First-principles data

formula & symmetry & case & functional & electronic heat capacity coefficient [mJ/(mol K²)] \\
\hline
intermetallic Sc$_3$RuPt$_2$ & P$\bar{3}$m1 & (10$\bar{1}$0) surface plane, 3.9 Å thick layer & PBEsol+DMFT & 7.296 \\
D022 VNi$_3$ & I4/mmm & - & PBEsol+DMFT & 7.500 \\